Task: estimate the HISS+SOC result for In6P3SbAs2 [C2/m].
Answer: conventional cell volume (Z = 2) 533.8 Å³